Formula, Symmetry, Functional, Calculated GLLB-SC band gap [eV]
TiFeCoAl, F-43m, GLLB-SC, 0.32